Task: estimate the the study of doping limits (r2SCAN, against HSE06's band edges) result for CuHgInTe<sub>3</sub> (Cm).
Answer: n-type Fermi-level limit below E<sub>C</sub> -0.05 eV and p-type pinning energy relative to the VBM -0.01 eV

Q: What does the study of doping limits (r2SCAN, against HSE06's band edges) give for Cu<sub>2</sub>Ga<sub>2</sub>SeTe<sub>3</sub> (C2)?
A: The n-type Fermi-level limit below E<sub>C</sub> is 0.546 eV and the p-type pinning energy relative to the VBM is -0.31 eV.

Task: estimate the the study of doping limits (r2SCAN, against HSE06's band edges) result for B<sub>2</sub>C<sub>2</sub>Mg (Ibam).
Answer: n-type Fermi-level limit below E<sub>C</sub> -0.51 eV

Q: What does the study of doping limits (r2SCAN+rVV10, against HSE06's band edges) give for HfZrI8 (C2)?
A: The n-type Fermi-level limit below E<sub>C</sub> is -0.59 eV.

Task: estimate the the study of doping limits (r2SCAN+rVV10, against HSE06's band edges) result for CdPSb (C2).
Answer: n-type Fermi-level limit below E<sub>C</sub> -0.39 eV, p-type pinning energy relative to the VBM 0.01 eV and lesser of the p-type doping limit above E<sub>V</sub> and the n-type doping limit below E<sub>C</sub> -0.39 eV